DFT results

compound & space group & system & theory & result \\
\hline
Pt$_2$NiAg(110) surface & #123 & 5.8 Å thick & PBEsol+DMFT & electronic heat capacity coefficient 29.860 mJ/(mol K²) \\
Hf$_2$RuRh & #225 & - & r2SCAN & lowest ω$_{opt}$(Γ) (< 0 if imaginary) 148.4 cm⁻¹; mean coefficient of linear thermal expansion at T = 300 K 7.838 ×10⁻⁶ K⁻¹; Grüneisen parameter at 300 K 1.972; isobaric heat capacity C$_p$ at T = 300 K 99.64 J/(mol K); entropy at 298.15 K 153.80 J/(mol K) \\